First-principles data

K4Rb2O3 (Cmcm, No. 63) by r2SCAN → magnetic moment per formula unit 0.00 μB
CdCu16Sr7O24 (P2/m, No. 10) by r2SCAN+U → magnetic moment per formula unit 0.00 μB
Sn3Lu5O (I4/mcm, No. 140) by r2SCAN+rVV10 (remark: the magnetic order is undecided) → magnetic moment per formula unit 1.18 μB
TiWB3 (Cmcm) by PBE → magnetic moment per formula unit 0.00 μB
Ho4PS3 (I4/mmm, No. 139) by r2SCAN (remark: 4f moments left out) → magnetic moment per formula unit 0.00 μB
Pb5O8 (C2/m, No. 12) by r2SCANh → magnetic moment per formula unit 0.00 μB
BeHgO2 (P1, No. 1) by r2SCAN+rVV10 → magnetic moment per formula unit 0.00 μB
Cu2As2O7 (C2/m) by r2SCAN → magnetic moment per formula unit 0.00 μB
Ga2Ni3La5Si3IF (R3m, No. 160) by r2SCAN+rVV10 (remark: the magnetic order is undecided) → magnetic moment per formula unit 0.32 μB
Cu2FeSiSe4 (Fmm2) by M06-SX → magnetic moment per formula unit 0.00 μB
Co5MnGe3 (P63/mcm, No. 193) by r2SCAN (remark: the magnetic order is undecided) → magnetic moment per formula unit 5.20 μB
SnFe2PbO6 (P4/mmm, No. 123) by r2SCAN (remark: another spin order may be lower) → magnetic moment per formula unit 7.86 μB
T2-Al2MgC2 by r2SCAN+rVV10 → magnetic moment per formula unit 0.00 μB
Rh2Li3 (I4/mmm, No. 139) by r2SCAN (remark: the magnetic order is undecided) → magnetic moment per formula unit 1.49 μB
NaNiAlF6 (P321) by r2SCAN (remark: another spin order may be lower) → magnetic moment per formula unit 2.00 μB
CrTe (I-4m2) by AM05+SOC (remark: not the ground state) → magnetic moment per formula unit 0.00 μB
ScNb3Mn4Be4 (P-4m2) by r2SCAN → magnetic moment per formula unit 0.00 μB
AlLiH4 (Pnma, No. 62) by r2SCAN → magnetic moment per formula unit 0.00 μB
ScPmSiO5 (P4/nmm, No. 129) by r2SCAN (remark: 4f moments left out) → magnetic moment per formula unit 0.00 μB
Sn2Au10Ba5Rb3 (R-3m, No. 166) by PBE → magnetic moment per formula unit 0.00 μB
Rh4Np3Ge4 (Immm, No. 71) by r2SCAN → magnetic moment per formula unit 0.00 μB
BaY2CuO5 (Pnma) by B3LYP (remark: in its own antiferromagnetic order) → magnetic moment per formula unit 0.00 μB
YPrO2 (R-3m, No. 166) by HSE06 (remark: another spin order may be lower) → magnetic moment per formula unit 2.01 μB
IrCu (Pm-3m) by revTPSS (remark: another spin order may be lower) → magnetic moment per formula unit 0.83 μB